Simulation summary

Sc₂Fe₃Ir (space group #194) by r2SCAN → reflectance at 450 nm 48 %, reflectance at 550 nm 51 %, reflectance at 633 nm 60 %, reflectance at 650 nm 62 %
Sc₆TeSe₅ (space group #12) by r2SCAN → reflectance at 450 nm 10 %, reflectance at 550 nm 35 %, reflectance at 633 nm 56 %, reflectance at 650 nm 58 %
Ba4PdPt3 (space group Pmm2) by r2SCAN → reflectance at 450 nm 42 %, reflectance at 550 nm 43 %, reflectance at 633 nm 42 %, reflectance at 650 nm 42 %
BaZnGa2Sn (space group Imm2) by r2SCAN → reflectance at 450 nm 60 %, reflectance at 550 nm 57 %, reflectance at 633 nm 57 %, reflectance at 650 nm 57 %
Ca2ScPt3Ge4 (space group P-4m2) by r2SCAN → reflectance at 450 nm 50 %, reflectance at 550 nm 52 %, reflectance at 633 nm 48 %, reflectance at 650 nm 48 %
Nb₂Ni₉Al (space group #123) by r2SCAN → reflectance at 450 nm 62 %, reflectance at 550 nm 63 %, reflectance at 633 nm 63 %, reflectance at 650 nm 63 %
La₂Pd₄Si₃P (space group #99) by r2SCAN → reflectance at 450 nm 41 %, reflectance at 550 nm 43 %, reflectance at 633 nm 45 %, reflectance at 650 nm 46 %
La₃CuAg₂ (space group #123) by r2SCAN → reflectance at 450 nm 48 %, reflectance at 550 nm 49 %, reflectance at 633 nm 51 %, reflectance at 650 nm 53 %